Simulation summary

Calculations on orthorhombic Sc₄PtZn₃ in Pmmm, orthorhombic with r²SCAN yield a mean Bader charge on scandium atoms of 1.51 e, a mean Bader charge on platinum atoms of -2.20 e and a mean Bader charge on zinc atoms of -1.28 e.